Simulation summary

Within r2SCAN, Y6SnSe3S2 (space group C2/m, no. 12) is found to have a reflectance at a wavelength of 450 nm of 27 %, a reflectance at a wavelength of 550 nm of 31 %, a reflectance at a wavelength of 633 nm of 36 % and a reflectance at a wavelength of 650 nm of 37 %.

Within r2SCAN, Na3Bi2InS6 (space group C2/m) is found to have a hole mass 2° off the a-axis of 0.48 m_0, a hole effective mass along b of 1.1 m_0 and a hole effective mass m_h* at 2° from the (001) normal of 2.2 m_0.

Rb2TeO3 (110) (space group C2/m, no. 12) (O-terminated, with Te, Rb and O beneath) was studied in r2SCAN, where its γ_surf equals 0.2 J/m2.

TiMo7 (space group P4/mmm, no. 123) was studied in r2SCAN, where its total magnetic moment per atom equals 0.0 μB/atom.

Within r2SCAN+rVV10, a-Si26.2Mg5.4Y4.3O64.2 (remark: a learned potential made the glass) is found to have a mean Born effective charge (BEC) on magnesium atoms of 2.03 e, a mean Born effective charge (BEC) on oxygen atoms of -1.71 e, a mean Born effective charge (BEC) on silicon atoms of 3.22 e and a mean Born effective charge (BEC) on yttrium atoms of 3.50 e.

Within r2SCAN, B4C (space group Cm, no. 8) (remark: signs depend on the cell's orientation) is found to have a piezoelectric strain tensor component d31 of -0.1 pC/N, a piezoelectric strain tensor component d32 of 0.3 pC/N, a piezoelectric strain tensor component d33 of 0.1 pC/N and a piezoelectric strain tensor component d35 of -0.6 pC/N.

Within r2SCAN, Y4SnC2Bi (space group P-6m2, no. 187) is found to have an absorption cross section per unit volume of a small sphere in water from 400 to 700 nm of 23 μm²/μm³ and an absorption cross section per unit volume of a small sphere in water from 700 to 1350 nm of 5.8 μm²/μm³.

Within r2SCAN+rVV10, Ni3P(110)/LaTe(100) is found to have a work of separation W_sep of 1.85 J/m2, a minimum distance across the interface d_min of 2.47 Å and a contact potential difference of 2.04 eV.

Al3Ga2N5 (space group I-4m2) was studied in SevenNet-l3i5 (machine-learned potential) (remark: without LO-TO splitting), where its highest phonon wavenumber at q = 0 (without LO–TO splitting) equals 788 cm^-1.

Within r2SCAN, a Zr dopant on a Si site (Zr_Si) in beta-Si3N4 (remark: some electrons of Zr_Si(-2) may be the host's own) is found to have a (−/2−) charge transition level above the VBM of 4.52 eV.

Within r2SCAN, La3YFe4O12 (space group Pm, no. 6) is found to have a Néel transition temperature of 641 K, a magnetic transition temperature (MFA) of 876 K, a Curie–Weiss θ of -810 K, a magnon band width of 101 meV and a spin-wave velocity v_sw (maximum) of 36 km/s.

Within r2SCAN, Tl2(PF6)Cl (space group R-3m, no. 166) is found to have a mean Bader atomic volume of thallium of 32.4 Å3, a mean Bader atomic volume of phosphorus of 2.1 Å3, a mean Bader atomic volume of chlorine of 34.8 Å3 and a mean Bader atomic volume of fluorine of 13.6 Å3.

YIrGe (space group P4/nmm, no. 129) was studied in r2SCAN, where its calculated fundamental gap including spin–orbit effects equals 0.00 eV.

Within r2SCAN+U shifted to the HSE06 gap, Ba5Co4MnO14 (space group P21) is found to have a refractive index at 589 nm for light polarized almost perpendicular to the bc plane of 2.43, a n (E ∥ b, λ = 589 nm) of 2.56 and an index of refraction at 589 nm for light polarized 9° from the c-axis of 2.63.

Within r2SCAN, MgCrZn4 (space group F-43m, no. 216) is found to have a total magnetic moment per atom of 0.7 μB/atom.

The (10-10) surface of α-MnTe (space group P63/mmc) (ending in Te over 2 Mn) was studied in r2SCAN+rVV10, where its Mn magnetic moment (topmost sites, within atomic spheres) equals 4.32 μ_B.